vdW-DF-cx run on TlSc3 in Pm-3m, No. 221 finished: unit cell volume (Z = 1) = 90.08 Å³, volume per atom = 22.52 Å³
BLYP run on Ba in Im-3m finished: unit cell volume (2 atoms) = 132.8 Å³
r2SCAN run on Mg2Pt in Fm-3m, No. 225 finished: unit cell volume (Z = 4) = 241.3 Å³
r2SCAN run on Pd14Co3Rb2 in R-3m, No. 166 finished: unit cell volume (hexagonal axes) = 967.3 Å³, number of atoms in the cell = 57
r2SCAN+D3(BJ) run on Cu5Mo in P4/mmm, No. 123 finished: volume of the unit cell = 71.51 Å³, number of formula units Z = 1
PBEsol run on TiAl3-type Ni3Ta finished: volume of the unit cell = 95.19 Å³, number of formula units Z = 2
rSCAN run on Hf2C in P-31m, No. 162 finished: unit cell volume = 144.2 Å³, number of formula units Z = 3, volume per atom = 16.02 Å³
MACE-MPA-0 (machine-learned potential) run on Fe2MnNi9 in Cmmm finished: unit-cell volume (24 atoms) = 270.0 Å³
PBEsol run on Sn2AgNi in P21/m, No. 11 finished: unit cell volume (8 atoms) = 148.8 Å³
PBEsol run on ordered Mg0.75Zn0.25O in R-3m, No. 166 finished: unit cell volume (hexagonal axes, 24 atoms) = 226.6 Å³
r2SCAN run on GaSc2AlN4 in Pmmm finished: cell volume (8 atoms) = 82.08 Å³, volume per atom = 10.26 Å³
PBEsol run on B2 ZnLu finished: cell volume (Z = 1) = 40.52 Å³